DFT results

We ran G0W0 with the Wannier-Mott model (from r²SCAN) on Mg2CdSe3 (Cc, no. 9) (remark: with the binding by the Wannier-Mott model) and found that its calculated G0W0+BSE optical gap is 3.43 eV and its energy of the lowest-lying direct excitonic state at the G₀W₀+BSE level is 3.43 eV.
We ran G0W0 with the Bethe-Salpeter equation (from r²SCAN) on dysprosium iodate (P21/c, no. 14) (remark: 4f levels left out) and found that its calculated G0W0+BSE optical gap is 4.65 eV, its energy of the lowest-lying direct excitonic state at the G₀W₀+BSE level is 4.71 eV and its calculated exciton binding energy E_b accounted for in the optical band gap is 1.07 eV.